## La2MgMnO6 in R-3, rhombohedral
HSE06 results
magnetic moment: 0.00 μB/formula unit

## Hf2VS2Se3Te in Cm, monoclinic
r2SCAN+D3(BJ) results
remark: another spin order may be lower
magnetic moment: 1.26 μB/formula unit

## Cr3NbZr2N6 in P3m1
TASK results
remark: another spin order may be lower
magnetic moment: 7.87 μB/formula unit

## MgNiH2 in P4/mmm, tetragonal
r2SCAN results
magnetic moment: 0.00 μB/formula unit

## MoSi2N4 in P6_3/mmc, hexagonal
r2SCAN results
magnetic moment: 0.00 μB/formula unit

## briartite (Cu2FeGeS4)
PBE results
remark: not the ground state
magnetic moment: 3.94 μB/formula unit

## NaPb3Te4 in Cmmm, orthorhombic
r2SCAN+rVV10 results
magnetic moment: 0.00 μB/formula unit

## Sr2Mg2CrH8 in R-3m
r2SCAN+rVV10 results
magnetic moment: 0.00 μB/formula unit

## CoBi2Te4 in R-3m, rhombohedral
LDA results
magnetic moment: 0.00 μB/formula unit

## Sc5NiRu4 in P4/mmm, tetragonal
r2SCAN results
magnetic moment: 0.00 μB/formula unit

## ScPtZn in Cmcm, orthorhombic
r2SCAN results
magnetic moment: 0.00 μB/formula unit

## YMn2Al2C in P4/mmm, tetragonal
HSE06 results
remark: doubtful: the cell isn't fully relaxed; other calculations of this phase find no net moment
magnetic moment: 5.32 μB/formula unit

## K2Ti2O5 in Fddd
r2SCAN+U results
magnetic moment: 0.00 μB/formula unit

## AuSc15O16(SeO3)8 in P1
r2SCAN results
magnetic moment: 0.00 μB/formula unit

## GdOI in Fddd, orthorhombic
PBE+U results
magnetic moment: 0.00 μB/formula unit

## Mn3SeTe2 in Imm2
PBE results
remark: another spin order may be lower
magnetic moment: 14.77 μB/formula unit